DFT (r2SCAN) gives Cu2SrSb2 (space group P4/nmm, #129) an imaginary part of the dielectric constant due to interband transitions at 0.5 eV of 29, an imaginary part of the dielectric constant due to interband transitions at 0.75 eV of 18, an imaginary part of the dielectric constant due to interband transitions at 1 eV of 12, an imaginary part of the dielectric constant due to interband transitions at 1.25 eV of 5.6, an imaginary part of the dielectric constant due to interband transitions at 1.5 eV of 3.8 and an imaginary part of the dielectric constant due to interband transitions at 2 eV of 5.6.